Computed values

La3SnO3 (C2/m), In substituting for Sn, 1 in 4 by GAM (remark: doubtful: it includes the strain energy of another functional's geometry) => substitution energy 0.4 eV
amorphous Hf52Ba48 oxide by r2SCAN+rVV10 (remark: a learned potential made the glass; this method failed its lab check; its conductivities tend to be low) => Allen-Feldman thermal conductivity (600 K) 0.600 W/(m K)
LaAgSnTe3 (P2_1/m) by r2SCAN+rVV10 => gap slope with pressure -118 meV/GPa, calculated gap slope with log volume 4.40 eV, calculated least direct gap slope with log volume 4.34 eV, hydrostatic bulk modulus 37.3 GPa
double perovskite Sr2CaWO6 (P2_1/c), V_O center, 4e Wyckoff site, (x, y, z) = (0.27, 0.73, 0.45) by r2SCAN with HSE06 band edges (remark: further charges may be stable) => emission width at 300 K (hole capture at charge +1) 0.69 eV
Sc2MoO6 (I-42m) by HSE06+BSE => binding energy of the lowest direct exciton 0.983 eV, energy of the lowest bright exciton 4.340 eV, refractive index at 589 nm with excitons 2.251
Mg2Pd4Ga3 (C2/m) by r2SCAN meta-GGA => shear modulus 34.8 GPa, Young's modulus 94.0 GPa, Poisson ratio 0.35, density 8.09 g/cm³, hydrostatic bulk modulus 100 GPa, universal anisotropy index 1.6
HfNbV2C4 (Pmm2) by PET-OMAD-S (machine-learned potential) => lowest optical phonon at the zone centre (negative if imaginary) 121.2 cm⁻¹
ScPtZn2 (Fm-3m) by r2SCAN meta-GGA => plasma frequency 5.40 eV, rms Fermi velocity 7.27 ×10⁵ m/s, resistivity times mean free path 12.5 ×10⁻¹⁶ Ω m²